Computed values

Compound & Space group & Functional & Result \\
\hline
Zr3NiIr2GaAl2 & Amm2 & r2SCAN meta-GGA & states at the Fermi level per eV per atom of its element (Zr 4d) 0.47; states at the Fermi level per eV per atom of its element (Ni 3d) 0.29; states at the Fermi level per eV per atom of its element (Ir 5d) 0.38; states at the Fermi level per eV per atom of its element (Ga 4s) 0.022; states at the Fermi level per eV per atom of its element (Ga 4p) 0.30; states at the Fermi level per eV per atom of its element (Al 3p) 0.27 \\
CuAsTe & Pnma & r2SCAN meta-GGA & states at the Fermi level per eV per atom of its element (Cu 3d) 0.10; states at the Fermi level per eV per atom of its element (As 4s) 0.014; states at the Fermi level per eV per atom of its element (As 4p) 0.17; states at the Fermi level per eV per atom of its element (Te 5s) 0.006; states at the Fermi level per eV per atom of its element (Te 5p) 0.21 \\
Sr2IrGe & Amm2 & r2SCAN meta-GGA & states at the Fermi level per eV per atom of its element (Sr 4d) 0.30; states at the Fermi level per eV per atom of its element (Ir 5d) 0.52; states at the Fermi level per eV per atom of its element (Ge 4s) 0.013; states at the Fermi level per eV per atom of its element (Ge 4p) 0.51 \\
PtCu2Zn5 & I4/mmm & r2SCAN meta-GGA & states at the Fermi level per eV per atom of its element (Pt 5d) 0.20; states at the Fermi level per eV per atom of its element (Cu 3d) 0.066; states at the Fermi level per eV per atom of its element (Zn 3d) 0.007 \\
Nd4Ni3O10 & P21/c & r2SCAN+U & states at the Fermi level per eV per atom of its element (Nd 5d) 0.008; states at the Fermi level per eV per atom of its element (Ni 3d) 0.20; states at the Fermi level per eV per atom of its element (O 2p) 0.13 \\
LaScP & P4/nmm & r2SCAN meta-GGA & states at the Fermi level per eV per atom of its element (La 5d) 0.32; states at the Fermi level per eV per atom of its element (La 4f) 0.066; states at the Fermi level per eV per atom of its element (Sc 3d) 0.65; states at the Fermi level per eV per atom of its element (P 3p) 0.060 \\
CeBePuN3 & P2_1/m & r2SCAN meta-GGA & states at the Fermi level per eV per atom of its element (Ce 5d) 0.12; states at the Fermi level per eV per atom of its element (Ce 4f) 3.10; states at the Fermi level per eV per atom of its element (Pu 6d) 0.15; states at the Fermi level per eV per atom of its element (Pu 5f) 1.07; states at the Fermi level per eV per atom of its element (N 2p) 0.047 \\
SrMgAu2 & Pnma & r2SCAN meta-GGA & states at the Fermi level per eV per atom of its element (Sr 4d) 0.53; states at the Fermi level per eV per atom of its element (Au 5d) 0.046 \\
LaNiPdZn & R3m & r2SCAN meta-GGA & states at the Fermi level per eV per atom of its element (La 5d) 0.60; states at the Fermi level per eV per atom of its element (La 4f) 0.066; states at the Fermi level per eV per atom of its element (Ni 3d) 0.44; states at the Fermi level per eV per atom of its element (Pd 4d) 0.15; states at the Fermi level per eV per atom of its element (Zn 3d) 0.015 \\
Sc6C2SeS3 & C2/m & r2SCAN meta-GGA & states at the Fermi level per eV per atom of its element (Sc 3d) 0.57; states at the Fermi level per eV per atom of its element (C 2p) 0.049; states at the Fermi level per eV per atom of its element (Se 4p) 0.067; states at the Fermi level per eV per atom of its element (S 3p) 0.045 \\
MnFe14Ir & Cmmm & r2SCAN meta-GGA & states at the Fermi level per eV per atom of its element (Mn 3d) 0.53; states at the Fermi level per eV per atom of its element (Fe 3d) 0.52; states at the Fermi level per eV per atom of its element (Ir 5d) 0.28 \\
Nb4InGeC2 & P-6m2 & r2SCAN meta-GGA & states at the Fermi level per eV per atom of its element (Nb 4d) 0.62; states at the Fermi level per eV per atom of its element (In 5s) 0.031; states at the Fermi level per eV per atom of its element (In 5p) 0.16; states at the Fermi level per eV per atom of its element (Ge 4s) 0.029; states at the Fermi level per eV per atom of its element (Ge 4p) 0.32; states at the Fermi level per eV per atom of its element (C 2p) 0.089 \\
Y6AuC3 & P21/m & r2SCAN meta-GGA & states at the Fermi level per eV per atom of its element (Y 4d) 0.67; states at the Fermi level per eV per atom of its element (Au 5d) 0.053; states at the Fermi level per eV per atom of its element (C 2p) 0.11 \\
Sc4Ti2In3N3 & C2/c & r2SCAN meta-GGA & states at the Fermi level per eV per atom of its element (Sc 3d) 0.49; states at the Fermi level per eV per atom of its element (Ti 3d) 0.93; states at the Fermi level per eV per atom of its element (In 5s) 0.038; states at the Fermi level per eV per atom of its element (In 5p) 0.20; states at the Fermi level per eV per atom of its element (N 2p) 0.043 \\
Fe3InSnS2 & R-3m & r2SCAN meta-GGA & states at the Fermi level per eV per atom of its element (Fe 3d) 0.47; states at the Fermi level per eV per atom of its element (In 5s) 0.17; states at the Fermi level per eV per atom of its element (In 5p) 0.11; states at the Fermi level per eV per atom of its element (Sn 5s) 0.049; states at the Fermi level per eV per atom of its element (Sn 5p) 0.17; states at the Fermi level per eV per atom of its element (S 3p) 0.16 \\
Nb5Ga2Sn & Fmmm & r2SCAN meta-GGA & states at the Fermi level per eV per atom of its element (Nb 4d) 0.91; states at the Fermi level per eV per atom of its element (Ga 4s) 0.016; states at the Fermi level per eV per atom of its element (Ga 4p) 0.17; states at the Fermi level per eV per atom of its element (Sn 5s) 0.022; states at the Fermi level per eV per atom of its element (Sn 5p) 0.14 \\
Ca2Zn5Sn & Cmcm & r2SCAN meta-GGA & states at the Fermi level per eV per atom of its element (Ca 3d) 0.61; states at the Fermi level per eV per atom of its element (Zn 3d) 0.008; states at the Fermi level per eV per atom of its element (Sn 5s) 0.020; states at the Fermi level per eV per atom of its element (Sn 5p) 0.68 \\
Co6NiRh & Amm2 & r2SCAN meta-GGA & states at the Fermi level per eV per atom of its element (Co 3d) 0.77; states at the Fermi level per eV per atom of its element (Ni 3d) 0.70; states at the Fermi level per eV per atom of its element (Rh 4d) 0.62 \\
Y3IrGe3 & C2/m & r2SCAN meta-GGA & states at the Fermi level per eV per atom of its element (Y 4d) 0.70; states at the Fermi level per eV per atom of its element (Ir 5d) 0.50; states at the Fermi level per eV per atom of its element (Ge 4s) 0.016; states at the Fermi level per eV per atom of its element (Ge 4p) 0.26 \\
SrIr2In2 & P2_1/m & r2SCAN meta-GGA & states at the Fermi level per eV per atom of its element (Sr 4d) 0.22; states at the Fermi level per eV per atom of its element (Ir 5d) 0.57; states at the Fermi level per eV per atom of its element (In 5s) 0.054; states at the Fermi level per eV per atom of its element (In 5p) 0.37 \\
Mg3Rh2Ag & P4/mmm & r2SCAN meta-GGA & states at the Fermi level per eV per atom of its element (Rh 4d) 0.36; states at the Fermi level per eV per atom of its element (Ag 4d) 0.021 \\
TiFe6Ge & P4/mmm & r2SCAN meta-GGA & states at the Fermi level per eV per atom of its element (Ti 3d) 0.27; states at the Fermi level per eV per atom of its element (Fe 3d) 0.58; states at the Fermi level per eV per atom of its element (Ge 4s) 0.032; states at the Fermi level per eV per atom of its element (Ge 4p) 0.21 \\
KMg4Mn6O15 & Im-3m & r2SCAN+U & states at the Fermi level per eV per atom of its element (Mn 3d) 0.094; states at the Fermi level per eV per atom of its element (O 2p) 0.036 \\
La3Mg2Al & P4/mmm & r2SCAN meta-GGA & states at the Fermi level per eV per atom of its element (La 5d) 1.07; states at the Fermi level per eV per atom of its element (La 4f) 0.12; states at the Fermi level per eV per atom of its element (Al 3p) 0.44 \\
Sr2Zn2GeSi & P-6m2 & r2SCAN meta-GGA & states at the Fermi level per eV per atom of its element (Sr 4d) 0.27; states at the Fermi level per eV per atom of its element (Zn 3d) 0.004; states at the Fermi level per eV per atom of its element (Ge 4s) 0.001; states at the Fermi level per eV per atom of its element (Ge 4p) 0.14; states at the Fermi level per eV per atom of its element (Si 3p) 0.082 \\
Pd2AsTe & P2_1/c & r2SCAN meta-GGA & states at the Fermi level per eV per atom of its element (Pd 4d) 0.34; states at the Fermi level per eV per atom of its element (As 4s) 0.082; states at the Fermi level per eV per atom of its element (As 4p) 0.50; states at the Fermi level per eV per atom of its element (Te 5s) 0.031; states at the Fermi level per eV per atom of its element (Te 5p) 0.52 \\
HfNi4Al3 & P4/mmm & r2SCAN meta-GGA & states at the Fermi level per eV per atom of its element (Hf 5d) 0.64; states at the Fermi level per eV per atom of its element (Ni 3d) 0.48; states at the Fermi level per eV per atom of its element (Al 3p) 0.25 \\
Y2Cu3AgGa4 & P-4m2 & r2SCAN meta-GGA & states at the Fermi level per eV per atom of its element (Y 4d) 0.82; states at the Fermi level per eV per atom of its element (Cu 3d) 0.13; states at the Fermi level per eV per atom of its element (Ag 4d) 0.091; states at the Fermi level per eV per atom of its element (Ga 4s) 0.045; states at the Fermi level per eV per atom of its element (Ga 4p) 0.44 \\
ScTi2N3 & Immm & r2SCAN meta-GGA & states at the Fermi level per eV per atom of its element (Sc 3d) 0.21; states at the Fermi level per eV per atom of its element (Ti 3d) 0.76; states at the Fermi level per eV per atom of its element (N 2p) 0.095 \\
Mg3HfRh4 & R-3m & r2SCAN meta-GGA & states at the Fermi level per eV per atom of its element (Hf 5d) 0.30; states at the Fermi level per eV per atom of its element (Rh 4d) 0.43 \\
CoRu & Pmma & r2SCAN meta-GGA & states at the Fermi level per eV per atom of its element (Co 3d) 0.91; states at the Fermi level per eV per atom of its element (Ru 4d) 0.90 \\
Y2Ir4AlGe3 & P-4m2 & r2SCAN meta-GGA & states at the Fermi level per eV per atom of its element (Y 4d) 0.82; states at the Fermi level per eV per atom of its element (Ir 5d) 0.51; states at the Fermi level per eV per atom of its element (Al 3p) 0.53; states at the Fermi level per eV per atom of its element (Ge 4s) 0.034; states at the Fermi level per eV per atom of its element (Ge 4p) 0.42 \\